Simulation summary

Formula; Space group; Method; Remark; Energy difference ΔE with respect to the R-3m phase [meV/atom]
C1 Y2; Cmcm; HISS; doubtful: it includes the strain energy of another functional's geometry; 99.63
ZrTe2; P63/mmc; MACE-MPA-0 (machine-learned potential); doubtful: it includes the strain energy of another functional's geometry; 71.91
In1 S1; F-43m; MS-B86bl; doubtful: it includes the strain energy of another functional's geometry; 340.1